Calculated properties

1. Ca2HfZrP4 in P2/m: DFT-r2SCAN volume of the conventional unit cell 169.0 Å³, number of formula units Z 1, volume per atom 21.12 Å³
2. La2Au3Si in Pmm2: DFT-r2SCAN unit cell volume (6 atoms) 143.9 Å³, volume per atom 23.98 Å³
3. InLiRb2F6 in Fm-3m: DFT-r2SCAN conventional cell volume (Z = 4) 588.7 Å³
4. Zr2RhAl3 in R-3m: DFT-r2SCAN volume of the conventional unit cell (hexagonal axes, Z = 3) 307.3 Å³
5. Ni2BaSi2O7 in I4/mmm: DFT-PBEsol (remark: not the ground state) volume of the unit cell 235.4 Å³, number of formula units Z 2
6. Zn2CrTe3 in Imm2: SevenNet-0 (machine-learned potential) unit cell volume (Z = 2) 359.1 Å³
7. Fe4TaHf in P6_3mc: DFT-PBE unit cell volume 162.5 Å³, number of atoms in the cell 12
8. CaFeO5As in C2/c: DFT-r2SCAN unit-cell volume 386.9 Å³, number of atoms in the cell 32, volume per atom 12.09 Å³
9. C3H5N3O4 in Cc: rVV10 volume of the conventional unit cell (60 atoms) 555.7 Å³
10. CuCoWTi in Pm: SevenNet-0 (machine-learned potential) (remark: doubtful: it relaxed to a cell whose proportions differ from the given one's by over 8%) unit cell volume 108.8 Å³, number of formula units Z 2
11. PbPtMg in Pnma: DFT-r2SCAN unit cell volume 254.8 Å³, number of atoms in the cell 12, volume per atom 21.23 Å³
12. Ga3Sc5 in P6_3/mcm: PET-OMAD-S (machine-learned potential) unit-cell volume 324.6 Å³, number of atoms in the cell 16
13. Cu3Au-type Cu3Pt: AM05 unit-cell volume (Z = 1) 49.00 Å³
14. Zn2CdMg3S6 in Cm: DFT-PBEsol conventional cell volume (24 atoms) 522.3 Å³
15. V2Pt3Zn in P4/mmm: SevenNet-0 (machine-learned potential) cell volume (6 atoms) 87.51 Å³
16. GaInAg2Se4 in Ama2: MACE-MPA-0 (machine-learned potential) volume of the unit cell (32 atoms) 887.3 Å³
17. RhPt3 in Pm-3m: DFT-PBEsol volume of the conventional unit cell 58.59 Å³, number of formula units Z 1
18. LiBaSr2CuSc2O5Te2 in I-4m2: DFT-r2SCAN unit cell volume (Z = 2) 497.0 Å³, volume per atom 17.75 Å³
19. ScGa11Si36C36N12 in Cm: DFT-r2SCAN cell volume (Z = 2) 2029 Å³
20. Ca5MnCl12 in C2/m: r2SCAN+U+rVV10 unit cell volume 959.0 Å³, number of formula units Z 2, volume per atom 26.64 Å³
21. ReZnO3F3 in Pmn2_1: r2SCAN+rVV10 unit-cell volume (Z = 2) 230.2 Å³
22. PtCu2Al3 in P-3m1: DFT-HSE06 cell volume (Z = 1) 81.50 Å³
23. NaEuGdF6 in P3: DFT-PBE unit cell volume (Z = 1) 125.1 Å³
24. Ti4ON3 in R-3m: DFT-r2SCAN unit cell volume (hexagonal axes, 24 atoms) 229.9 Å³